Computed values

Task: estimate the TPSSh result for ordered Hf₁.₅Zr₀.₅N₂O (Amm2, #38) (remark: doubtful: it includes the strain energy of another functional's geometry).
Answer: mixing enthalpy with respect to I4/mmm Zr₂N₂O and I4/mmm Hf₂N₂O 0.972 meV/atom